Simulation summary

* CoSi<sub>3</sub>P<sub>3</sub> [P2<sub>1</sub>]: r²SCAN (remark: signs depend on the cell's orientation) r<sub>22</sub>^el -0.83 pm/V, r<sub>41</sub>^el -0.34 pm/V, r<sub>63</sub>^el -0.35 pm/V, r<sub>52</sub>^el -0.33 pm/V, r<sub>12</sub>^el 0.04 pm/V, r<sub>43</sub>^el 0.05 pm/V
* calcium lanthanum niobium oxide (Ca<sub>2</sub>LaNbO<sub>6</sub>) [Pc]: r2SCAN shifted to the HSE06 gap long-wavelength limit of the optical refractive index n<sub>∞</sub> 2.02, ion-clamped dielectric constant 4.09, real refractive index (589 nm) 2.07, long-wavelength birefringence 0.038, birefringence at 589 nm 0.041, reciprocal dispersive power 33
* Sn2PSe [R-3m]: r²SCAN optical reflectivity R at 450 nm 66 %, optical reflectivity R at 550 nm 69 %, optical reflectivity R at 633 nm 63 %, optical reflectivity R at 650 nm 63 %
* magnesium cadmium tin phosphide (MgCdSn<sub>2</sub>P<sub>4</sub>) [I-4]: r²SCAN refractive index for light polarized perpendicular to the c axis 3.012, refractive index for polarisation parallel to the c-axis 3.067
* zirconium nickel phosphide (ZrNi<sub>2</sub>P<sub>2</sub>) [I4/mmm]: r²SCAN lightness (L*) 77, CIELAB a* (+ red, − green) 0.00, b* coordinate in CIELAB colour space 3, chroma C* 3
* Fr<sub>2</sub>PoO<sub>3</sub> [P-3]: r2SCAN+rVV10 convex hull distance ΔE<sub>hull</sub> 0.0 meV per atom, mass per unit volume 7.07 g/cm³, formation energy with SOC -1.336 eV/atom
* AuPd2Sn [P4/mmm]: PET-OMat-S (machine-learned potential) lowest zone-center optical phonon frequency (negative if imaginary) 73.96 cm-1
* Cu3Au-type PaIr<sub>3</sub> (110)/tetragonal InGaAs<sub>2</sub> (100) [zincblende (110)] junction: r2SCAN+rVV10 (remark: this method failed a lab check: work of separation) work of interfacial separation 3.20 J/m^2
* C12H12CdCl2N2O2 [P-1], C vacancy, site 2i at 0.41 0.83 0.52: r2SCAN+rVV10 with HSE06 band edges 0–0 transition energy for electron capture starting from charge state +1 3.37 eV, Franck–Condon relaxation energy on electron trapping by the +1 charge state 0.37 eV, ⟨ħω⟩ (e⁻ capture, initial q = +1) 104 meV, classical electron capture barrier ΔE<sub>b</sub> (initial charge +1) 6.12 eV, luminescence band maximum for radiative capture of an electron by the defect with charge +1 3.00 eV, free-to-bound emission linewidth at room temperature (electron capture in charge state +1) 0.47 eV
* cesium niobium tungsten oxide (CsNbWO<sub>6</sub>) [Ima2]: r²SCAN magnetization M 0.00 μB per atom
* Pd<sub>2</sub>TiSn intermetallic [I4/mmm]: r²SCAN computed band gap including spin-orbit coupling 0.00 eV
* strontium zinc gallium silicide (SrZn<sub>2</sub>GaSi) [Imm2]: r²SCAN main component V<sub>zz</sub> of the EFG tensor at Sr 2.55 ×10²¹ V/m², (V<sub>xx</sub> − V<sub>yy</sub>)/V<sub>zz</sub> at the Sr site 0.14, magnitude of the Sr quadrupole coupling constant 18.8 MHz, Sr NQR frequency ν<sub>NQR</sub> (highest line) 3.13 MHz, main component V<sub>zz</sub> of the EFG tensor at Ga -5.83 ×10²¹ V/m², (V<sub>xx</sub> − V<sub>yy</sub>)/V<sub>zz</sub> at the Ga site 0.26
* Cu3Au-type InPt<sub>3</sub>: r²SCAN Fermi-surface rms of the electron group velocity 0.44 ×10⁶ m/s, ω<sub>log</sub> 10 meV, ħω̄_2 11 meV, EPC constant λ × second moment of the phonon energy ⟨ω²⟩ 54 meV², median phonon energy weighted by α²F(ω)/ω 10 meV, highest phonon energy ħω_max 23 meV
* MnNiIrGa intermetallic [I-4m2]: r²SCAN electron occupation of the 4s subshell per gallium atom 1.2, occupied Ga 4s band center relative to the Fermi level -7.88 eV, electron occupation of the 4p subshell per gallium atom 2.6, occupied Ga 4p band center relative to the Fermi level -4.43 eV
* Ta2Ru5Ge [Pbam]: r²SCAN average Ta Bader charge 1.45 e, average Ru Bader charge -0.60 e, average Ge Bader charge 0.09 e
* BaPtAgBi<sub>2</sub> intermetallic [P4/nmm]: r2SCAN+rVV10 lightness (L*) 71, CIELAB a* (+ red, − green) -2, b* coordinate in CIELAB colour space -1, chroma C* 2